First-principles data

With r²SCAN, we obtain for Y₂AlGe₂ in Immm a volume of the conventional unit cell (Z = 2) of 213.5 Å³.
Calculations on LaRhPdSn in P3̄m1 with r²SCAN yield a volume of the conventional unit cell of 173.9 Å³, a number of atoms in the cell of 8 and a volume per atom of 21.74 Å³.
With r²SCAN, we obtain for Li₄Zn₃ in I4/mmm a volume of the conventional unit cell of 214.6 Å³, a number of atoms in the cell of 14 and a volume per atom of 15.33 Å³.
Calculations on YRhAu₂ in I4/mmm with PBEsol yield a volume of the conventional unit cell of 141.3 Å³ and a number of formula units Z of 2.
With r²SCAN, we obtain for CdHgP4 in F222 a volume of the conventional unit cell (24 atoms) of 540.1 Å³ and a volume per atom of 22.50 Å³.
With HSEsol, we obtain for LaNi₂As₂ in I4/mmm a volume of the conventional unit cell of 164.4 Å³, a number of formula units Z of 2 and a volume per atom of 16.44 Å³.
With PET-OMat-S (machine-learned potential), we obtain for Fe₈CoNi in P3m1 a volume of the conventional unit cell of 103.8 Å³ and a number of atoms in the cell of 10.
Calculations on CoNiIr₃In₂ in P3 with r²SCAN yield a volume of the conventional unit cell of 346.9 Å³ and a number of formula units Z of 3.
Calculations on Hf₂ZrCN₂ in Immm with PET-OMat-S (machine-learned potential) yield a volume of the conventional unit cell (12 atoms) of 145.5 Å³.
With r2SCAN+D3(BJ), we obtain for CaV₂O₆ in C2/c a volume of the conventional unit cell (Z = 4) of 563.3 Å³.
With r2SCAN+rVV10, we obtain for Sn₂WO₄ in P2₁/c a volume of the conventional unit cell of 212.5 Å³ and a number of atoms in the cell of 14.
Calculations on NiGa₂O₄ in P3̄m1 with rVV10 yield a volume of the conventional unit cell (7 atoms) of 80.14 Å³.